Computed values

Q: What does r²SCAN give for B1 germanium carbide?
A: The conventional cell volume (8 atoms) is 82.10 Å³ and the volume per atom is 10.26 Å³.

Task: estimate the PBEsol result for Al5 As4 Ga3 P4 (Cm).
Answer: unit cell volume 704.0 Å³ and number of formula units Z 2

Q: What does HISS give for Nb1 Pd2 Pt1 (I4/mmm)?
A: The unit cell volume is 121.2 Å³, the number of formula units Z is 2 and the volume per atom is 15.15 Å³.

Task: estimate the MS-PBEl result for Mo (molybdenum) (Im-3m).
Answer: unit cell volume (2 atoms) 31.23 Å³

Q: What does r²SCAN give for B1 Ge2 Nb5 (I4/mcm)?
A: The unit cell volume (Z = 4) is 497.3 Å³.

Task: estimate the r2SCAN+D4 result for Ta1 Te1 (P4/nmm).
Answer: volume of the unit cell 96.36 Å³ and number of atoms in the cell 4

Q: What does PBEsol give for KNbO3 (Amm2)?
A: The unit cell volume is 128.3 Å³ and the number of atoms in the cell is 10.

Task: estimate the PBE result for GaTe (I4/mcm).
Answer: volume of the unit cell (Z = 8) 455.3 Å³

Q: What does r²SCAN give for B1 Co2 Si1 Y1 (I4mm)?
A: The cell volume is 128.6 Å³ and the number of formula units Z is 2.

Q: What does r²SCAN give for NiCoN (P4/mmm)?
A: The conventional cell volume (3 atoms) is 28.05 Å³.

Q: What does PET-OMat-S (machine-learned potential) give for Cu4 Y1 Zn2 (I4/mmm)?
A: The volume of the conventional unit cell is 207.7 Å³, the number of formula units Z is 2 and the volume per atom is 14.83 Å³.

Q: What does MS2 give for Li5 P1 S1 (P4/mmm)?
A: The conventional cell volume is 97.96 Å³ and the number of formula units Z is 1.

Task: estimate the MACE-MPA-0 (machine-learned potential) result for B2 Ba1 O6 Zr1 (R-3).
Answer: unit cell volume (hexagonal axes) 410.8 Å³ and number of atoms in the cell 30

Q: What does LDA give for Co1 Ga1 Ru1 V1 (F-43m)?
A: The unit-cell volume is 193.0 Å³ and the number of formula units Z is 4.

Q: What does HSE06 give for Cs1 Cu1 F3 (C2/c)?
A: The conventional cell volume (Z = 4) is 387.2 Å³.

Q: What does r²SCAN give for Au2 Bi1 Sn2 (P4/mbm)?
A: The cell volume V (10 atoms) is 238.5 Å³ and the volume per atom is 23.85 Å³.